Formula & Space group & Functional & States at the Fermi level [per eV per atom] \\
\hline
Sc2IrSi & P21/m & DFT (r2SCAN) & 0.45 \\